We ran r²SCAN with spin–orbit coupling on InSnSe3 in P-1 (remark: The undoped crystal's own electrons and holes change the coefficient by 10 μV/K or more up to 10²¹ per cm³ at 300 K, up to 10²¹ at 600 K and up to 10²¹ at 900 K, and the second set's often at heavier doping and lower temperature too. Those values, of which some even have their sign reversed, hang on the overlap, and on giving electrons and holes the same relaxation time. r2SCAN can close a real gap. HSE06 gives these bands no gap) and found that its intrinsic Seebeck coefficient along the least conductive principal axis at 300 K is 8 μV/K, its intrinsic Seebeck coefficient along the least conductive principal axis at 600 K is 16 μV/K and its intrinsic Seebeck coefficient along the least conductive principal axis at 900 K is 22 μV/K.
We ran HSE06 with spin–orbit coupling on hexagonal MoAl$_{5}$ intermetallic in P6$_{3}$22, No. 182 and found that its intrinsic Seebeck coefficient at 300 K is 3 μV/K and its intrinsic Seebeck coefficient at 900 K is 5 μV/K.
We ran HSE06 with spin–orbit coupling on monoclinic tantalum palladium sulfide Ta$_{2}$PdS$_{6}$ in C2/m, No. 12 and found that its intrinsic Seebeck coefficient at 300 K is 90 μV/K, its intrinsic Seebeck coefficient at 600 K is 50 μV/K and its intrinsic Seebeck coefficient at 900 K is 33 μV/K.
When tetragonal Tb$_{2}$O$_{2}$Te in I4/mmm, No. 139 is calculated with DFT-HSE06, the Seebeck coefficient along a at zero doping and T = 900 K is 588 μV/K and the S$_{c}$ (undoped, 900 K) is 1073 μV/K.
When Ag2SnSiTe4 in Fmm2 is calculated with r²SCAN with spin–orbit coupling (remark: The undoped crystal's own electrons and holes change the coefficient by 10 μV/K or more up to 10¹⁸ per cm³ at 600 K and up to 10¹⁹ at 900 K, and the second set's often at heavier doping and lower temperature too. Those values, of which some even have their sign reversed, hang on the gap, and on giving electrons and holes the same relaxation time. r2SCAN usually makes a gap too narrow. HSE06 gives these bands a gap of 0.70 eV), the S$_{c}$ (undoped, 300 K) is -198 μV/K, the S$_{c}$ (undoped, 600 K) is -106 μV/K and the S$_{c}$ (undoped, 900 K) is -81 μV/K.
When triclinic BaAg$_{2}$TiSe$_{3}$S in P1, No. 1 is calculated with HSE06 with spin–orbit coupling, the intrinsic Seebeck coefficient at 900 K is 521 μV/K.
When BaP3 in C2/m is calculated with r²SCAN with spin–orbit coupling (remark: The undoped crystal's own electrons and holes change the coefficient by 10 μV/K or more up to 10¹⁸ per cm³ at 600 K and up to 10¹⁹ at 900 K, and the second set's often at heavier doping and lower temperature too. Those values, of which some even have their sign reversed, hang on the gap, and on giving electrons and holes the same relaxation time. r2SCAN usually makes a gap too narrow. HSE06 gives these bands a gap of 1.16 eV), the intrinsic Seebeck coefficient at 600 K is -310 μV/K and the intrinsic Seebeck coefficient at 900 K is -256 μV/K.
When tetragonal Al$_{2}$SiTe in I$\bar{4}$2d, No. 122 is calculated with HSE06 with spin–orbit coupling, the Seebeck coefficient along a at zero doping and T = 900 K is -167 μV/K and the S$_{c}$ (undoped, 900 K) is 83 μV/K.
When Bi2Te2S in P21/m is calculated with r²SCAN with spin–orbit coupling (remark: The undoped crystal's own electrons and holes change the coefficient by 10 μV/K or more up to 10¹⁹ per cm³ at 300 K, up to 10²⁰ at 600 K and up to 10²¹ at 900 K, and the second set's often at heavier doping and lower temperature too. Those values, of which some even have their sign reversed, hang on the gap, and on giving electrons and holes the same relaxation time. r2SCAN usually makes a gap too narrow. HSE06 gives these bands a gap of 0.18 eV), the intrinsic Seebeck coefficient along the least conductive principal axis at 300 K is 5 μV/K, the intrinsic Seebeck coefficient along the least conductive principal axis at 600 K is 13 μV/K and the intrinsic Seebeck coefficient along the least conductive principal axis at 900 K is 44 μV/K.
We ran r²SCAN with spin–orbit coupling on chalcopyrite CuInSe$_{2}$ (remark: The undoped crystal's own electrons and holes change the coefficient by 10 μV/K or more up to 10¹⁹ per cm³ at 300 K, up to 10²⁰ at 600 K and up to 10²⁰ at 900 K, and the second set's often at heavier doping and lower temperature too. Those values, of which some even have their sign reversed, hang on the gap, and on giving electrons and holes the same relaxation time. r2SCAN can close a real gap) and found that its intrinsic Seebeck coefficient at 300 K is -64 μV/K, its intrinsic Seebeck coefficient at 600 K is -66 μV/K and its intrinsic Seebeck coefficient at 900 K is -58 μV/K.
We ran HSE06 with spin–orbit coupling on NbS3-I in P-1 and found that its intrinsic Seebeck coefficient at 600 K is -584 μV/K and its intrinsic Seebeck coefficient at 900 K is -451 μV/K.
We ran r²SCAN with spin–orbit coupling on orthorhombic copper niobium sulfide CuNbS$_{3}$ in Pnma, No. 62 (remark: The undoped crystal's own electrons and holes change the coefficient by 10 μV/K or more up to 10¹⁹ per cm³ at 600 K and up to 10²⁰ at 900 K, and the second set's often at heavier doping and lower temperature too. Those values hang on the gap, and on giving electrons and holes the same relaxation time. r2SCAN usually makes a gap too narrow) and found that its Seebeck coefficient along a at zero doping and T = 300 K is 507 μV/K, its Seebeck coefficient along a at zero doping and T = 600 K is 324 μV/K, its Seebeck coefficient along a at zero doping and T = 900 K is 250 μV/K, its intrinsic Seebeck coefficient along the b axis at 300 K is -142 μV/K, its intrinsic Seebeck coefficient along the b axis at 600 K is -91 μV/K and its intrinsic Seebeck coefficient along the b axis at 900 K is -68 μV/K.
We ran r²SCAN with spin–orbit coupling on rhombohedral CdInSbTe in R3m, No. 160 (remark: The undoped crystal's own electrons and holes change the coefficient by 10 μV/K or more up to 10¹⁸ per cm³ at 600 K and up to 10¹⁹ at 900 K, and the second set's often at heavier doping and lower temperature too. Those values, of which some even have their sign reversed, hang on the gap, and on giving electrons and holes the same relaxation time. r2SCAN usually makes a gap too narrow. HSE06 gives these bands a gap of 0.55 eV) and found that its intrinsic Seebeck coefficient at 300 K is -381 μV/K, its intrinsic Seebeck coefficient at 600 K is -214 μV/K and its intrinsic Seebeck coefficient at 900 K is -151 μV/K.
We ran HSE06 with spin–orbit coupling on monoclinic iridium silicide Ir$_{4}$Si$_{5}$ in P2$_{1}$/m, No. 11 and found that its intrinsic Seebeck coefficient along the direction of highest electrical conductivity at 300 K is 0 μV/K, its intrinsic Seebeck coefficient along the direction of highest electrical conductivity at 600 K is 0 μV/K, its intrinsic Seebeck coefficient along the direction of highest electrical conductivity at 900 K is 1 μV/K, its undoped Seebeck coefficient along the second-best conducting direction at 300 K is -4 μV/K, its undoped Seebeck coefficient along the second-best conducting direction at 600 K is -7 μV/K and its undoped Seebeck coefficient along the second-best conducting direction at 900 K is -10 μV/K.
We ran r²SCAN with spin–orbit coupling on trigonal bismuth tin telluride Bi$_{2}$Sn$_{2}$Te$_{5}$ in P$\bar{3}$m1, No. 164 (remark: The undoped crystal's own electrons and holes change the coefficient by 10 μV/K or more up to 10¹⁹ per cm³ at 300 K, up to 10²⁰ at 600 K and up to 10²⁰ at 900 K, and the second set's often at heavier doping and lower temperature too. Those values hang on the overlap, and on giving electrons and holes the same relaxation time. r2SCAN can close a real gap. HSE06 gives these bands no gap) and found that its intrinsic Seebeck coefficient at 300 K is 132 μV/K, its intrinsic Seebeck coefficient at 600 K is 115 μV/K and its intrinsic Seebeck coefficient at 900 K is 96 μV/K.
When CdI2-type ZrTe$_{2}$ is calculated with HSE06 with spin–orbit coupling, the Seebeck coefficient along a at zero doping and T = 300 K is -18 μV/K, the Seebeck coefficient along a at zero doping and T = 600 K is -33 μV/K, the Seebeck coefficient along a at zero doping and T = 900 K is -42 μV/K, the S$_{c}$ (undoped, 300 K) is -5 μV/K, the S$_{c}$ (undoped, 600 K) is 0 μV/K and the S$_{c}$ (undoped, 900 K) is 11 μV/K.
We ran r²SCAN with spin–orbit coupling on tetragonal LaYCu$_{2}$O$_{2}$Se$_{2}$ in P4mm, No. 99 and found that its Seebeck coefficient along a at zero doping and T = 900 K is -479 μV/K and its S$_{c}$ (undoped, 900 K) is -829 μV/K.
We ran r²SCAN with spin–orbit coupling on tetragonal SrCa$_{2}$PN in P4/mmm, No. 123 (remark: The undoped crystal's own electrons and holes change the coefficient by 10 μV/K or more up to 10¹⁸ per cm³ at 900 K, and the second set's often at heavier doping and lower temperature too. Those values hang on the gap, and on giving electrons and holes the same relaxation time. r2SCAN usually makes a gap too narrow. HSE06 gives these bands a gap of 1.17 eV) and found that its Seebeck coefficient along a at zero doping and T = 600 K is 17 μV/K, its Seebeck coefficient along a at zero doping and T = 900 K is -10 μV/K, its S$_{c}$ (undoped, 600 K) is -178 μV/K and its S$_{c}$ (undoped, 900 K) is -148 μV/K.
We ran HSE06 with spin–orbit coupling on tetragonal Sn$_{4}$GeSe$_{5}$ in I4, No. 79 and found that its intrinsic Seebeck coefficient at 300 K is -77 μV/K, its intrinsic Seebeck coefficient at 600 K is -30 μV/K and its intrinsic Seebeck coefficient at 900 K is -3 μV/K.
We ran r²SCAN with spin–orbit coupling on monoclinic silver titanium vanadium oxide AgTiVO$_{5}$ in C2/c, No. 15 (remark: The undoped crystal's own electrons and holes change the coefficient by 10 μV/K or more up to 10¹⁸ per cm³ at 900 K, and the second set's often at heavier doping and lower temperature too. Those values hang on the gap, and on giving electrons and holes the same relaxation time. r2SCAN usually makes a gap too narrow. HSE06 gives these bands a gap of 2.74 eV; The holes are so heavy that they may hop rather than move in bands, which the calculation assumes) and found that its intrinsic Seebeck coefficient at 900 K is -720 μV/K.
When orthorhombic silver bismuth indium sulfide AgBi$_{2}$InS$_{5}$ in Cmc2$_{1}$, No. 36 is calculated with HSE06 with spin–orbit coupling, the intrinsic Seebeck coefficient at 900 K is -241 μV/K.
We ran r²SCAN with spin–orbit coupling on orthorhombic barium magnesium arsenide Ba$_{2}$MgAs$_{2}$ in Cmc2$_{1}$, No. 36 (remark: The undoped crystal's own electrons and holes change the coefficient by 10 μV/K or more up to 10¹⁸ per cm³ at 900 K, and the second set's often at heavier doping and lower temperature too. Those values hang on the gap, and on giving electrons and holes the same relaxation time. r2SCAN usually makes a gap too narrow. HSE06 gives these bands a gap of 1.40 eV) and found that its intrinsic Seebeck coefficient at 600 K is -323 μV/K and its intrinsic Seebeck coefficient at 900 K is -291 μV/K.
When triclinic In$_{2}$SiS$_{3}$ in P$\bar{1}$, No. 2 is calculated with r²SCAN with spin–orbit coupling, the intrinsic Seebeck coefficient at 900 K is -98 μV/K.
We ran HSE06 with spin–orbit coupling on monoclinic Cd$_{2}$P$_{3}$Cl in C2/c, No. 15 and found that its intrinsic Seebeck coefficient along the direction of highest electrical conductivity at 900 K is -214 μV/K, its undoped Seebeck coefficient along the second-best conducting direction at 900 K is -674 μV/K and its intrinsic Seebeck coefficient along the least conductive principal axis at 900 K is -281 μV/K.
When monoclinic Ag$_{2}$HgSnTeSe$_{3}$ in Cm, No. 8 is calculated with r²SCAN with spin–orbit coupling (remark: The undoped crystal's own electrons and holes change the coefficient by 10 μV/K or more up to 10¹⁹ per cm³ at 300 K, up to 10²⁰ at 600 K and up to 10²⁰ at 900 K, and the second set's often at heavier doping and lower temperature too. Those values, of which some even have their sign reversed, hang on the gap, and on giving electrons and holes the same relaxation time. r2SCAN can close a real gap. HSE06 gives these bands a gap of 0.23 eV), the intrinsic Seebeck coefficient at 300 K is -36 μV/K, the intrinsic Seebeck coefficient at 600 K is -35 μV/K and the intrinsic Seebeck coefficient at 900 K is -47 μV/K.
We ran HSE06 with spin–orbit coupling on rhombohedral HfNI in R$\bar{3}$m, No. 166 and found that its intrinsic Seebeck coefficient at 900 K is 146 μV/K.
When tetragonal Ba$_{2}$LaZn$_{2}$TaO$_{8}$ in P4/mmm, No. 123 is calculated with HSE06 with spin–orbit coupling, the Seebeck coefficient along a at zero doping and T = 600 K is -308 μV/K and the Seebeck coefficient along a at zero doping and T = 900 K is -197 μV/K.
We ran r²SCAN with spin–orbit coupling on orthorhombic Rb$_{2}$Au$_{3}$Tl intermetallic in Pmma, No. 51 (remark: The undoped crystal's own electrons and holes change the coefficient by 10 μV/K or more up to 10²⁰ per cm³ at 300 K, up to 10²⁰ at 600 K and up to 10²¹ at 900 K, and the second set's often at heavier doping and lower temperature too. Those values, of which some even have their sign reversed, hang on the overlap, and on giving electrons and holes the same relaxation time. r2SCAN can close a real gap. HSE06 gives these bands no gap) and found that its intrinsic Seebeck coefficient at 300 K is 0 μV/K, its intrinsic Seebeck coefficient at 600 K is -6 μV/K and its intrinsic Seebeck coefficient at 900 K is -14 μV/K.
We ran r²SCAN with spin–orbit coupling on monoclinic thallium mercury palladium chloride Tl$_{2}$Hg$_{2}$PdCl$_{8}$ in C2/m, No. 12 (remark: The holes are so heavy that they may hop rather than move in bands, which the calculation assumes) and found that its intrinsic Seebeck coefficient along the direction of highest electrical conductivity at 900 K is -972 μV/K, its undoped Seebeck coefficient along the second-best conducting direction at 900 K is 861 μV/K and its intrinsic Seebeck coefficient along the least conductive principal axis at 900 K is 631 μV/K.
We ran r²SCAN with spin–orbit coupling on monoclinic bismuth indium sulfide Bi$_{3}$In$_{5}$S$_{12}$ in C2/m, No. 12 and found that its intrinsic Seebeck coefficient at 900 K is -556 μV/K.
We ran r²SCAN with spin–orbit coupling on orthorhombic Cu$_{2}$CdGeTe$_{2}$S$_{2}$ in Fmm2, No. 42 (remark: The undoped crystal's own electrons and holes change the coefficient by 10 μV/K or more up to 10¹⁸ per cm³ at 300 K, up to 10¹⁹ at 600 K and up to 10²⁰ at 900 K, and the second set's often at heavier doping and lower temperature too. Those values, of which some even have their sign reversed, hang on the gap, and on giving electrons and holes the same relaxation time. r2SCAN usually makes a gap too narrow. HSE06 gives these bands a gap of 0.72 eV) and found that its Seebeck coefficient along a at zero doping and T = 300 K is 28 μV/K, its Seebeck coefficient along a at zero doping and T = 600 K is 50 μV/K, its Seebeck coefficient along a at zero doping and T = 900 K is 50 μV/K, its intrinsic Seebeck coefficient along the b axis at 300 K is -420 μV/K, its intrinsic Seebeck coefficient along the b axis at 600 K is -274 μV/K and its intrinsic Seebeck coefficient along the b axis at 900 K is -214 μV/K.
When Be2Sn2AsP3 in C2 is calculated with r²SCAN with spin–orbit coupling (remark: The undoped crystal's own electrons and holes change the coefficient by 10 μV/K or more up to 10¹⁸ per cm³ at 900 K, and the second set's often at heavier doping and lower temperature too. Those values hang on the gap, and on giving electrons and holes the same relaxation time. r2SCAN usually makes a gap too narrow. HSE06 gives these bands a gap of 1.44 eV), the intrinsic Seebeck coefficient along the direction of highest electrical conductivity at 600 K is 48 μV/K, the intrinsic Seebeck coefficient along the direction of highest electrical conductivity at 900 K is 8 μV/K, the undoped Seebeck coefficient along the second-best conducting direction at 600 K is -202 μV/K, the undoped Seebeck coefficient along the second-best conducting direction at 900 K is -119 μV/K, the intrinsic Seebeck coefficient along the least conductive principal axis at 600 K is 376 μV/K and the intrinsic Seebeck coefficient along the least conductive principal axis at 900 K is 355 μV/K.